1. KPbBiCl6 in P-31c: r2SCAN+rVV10 hole effective mass in the ab plane 2.9 m0, c-axis hole effective mass 1.9 m0
2. melt-quenched amorphous Se0.49Te0.35Ge0.16: r2SCAN with HSE06's shift (remark: a learned potential made the glass) real part of the refractive index at 1550 nm 3.171
3. beta-silylpotassium in Pnma, compare: mixture: BEEF-vdW against the same mixture relaxed again (remark: relaxed again to a volume 9% larger than its try's) reaction energy for formation from competing phases with the BEEF-vdW functional 15 meV atom⁻¹
4. VRhGa in P-62m: r2SCAN+SOC MAE/V 0.40 MJ/m³, magnetocrystalline energy 0.10 meV per magnetic atom
5. Ba2ZnF7 in C2/c: DFT (r2SCAN) electric field gradient Vzz at Ba 9.14 ×10²¹ V/m², Ba quadrupolar asymmetry parameter ηQ 0.32, magnitude of the Ba quadrupole coupling constant 52.1 MHz, highest nuclear quadrupole resonance frequency of barium 26.5 MHz, electric field gradient Vzz at Zn -0.98 ×10²¹ V/m², Zn quadrupolar asymmetry parameter ηQ 0.88
6. Fe5Rh4Pd in P4/mmm: r2SCAN+SOC orbital moment per Pd atom (M ∥ c) 0.027 Bohr magnetons
7. C49 zirconium disilicide, +2% (010) biaxial strain: DFT (LDA) theoretical bandgap energy 0.00 eV [measured: unstrained ZrSi2 (Cmcm): band gap 0 eV (metallic, no gap)]
8. Ba2Pd3AuIn4 in P-4m2: DFT (r2SCAN) real part of the dielectric function at 633 nm -14, imaginary permittivity ε″ at 633 nm 14
9. CoPt2Ni9 in P4/mmm, uniaxial strain ∥ [100]: -1.6%: EAM (force field) volume per atom 11.2 Å³/atom
10. Sr2AuSi in P2_1/m: DFT (r2SCAN) CIE 1976 lightness 71, a* 5, b* value 10, CIE 1976 a,b chroma 11
11. Yb2O2(SO4) in C2/c: DFT (r2SCAN) saturation magnetization 0.23 T
12. CmTiO4 in P2/c: DFT (r2SCAN) ρλ along the worst axis 78.5 ×10⁻¹⁶ Ω m², transport spin polarization 100 %